Calculated properties

Calculations on ScAu₃Al (#12) with r²SCAN yield a closest Au–Al contact distance of 2.69 Å and a closest Sc–Au contact distance of 2.82 Å.
Calculations on Zr3Ga5 (Cmcm) with revTPSS yield a calculated energy gap of 0.00 eV.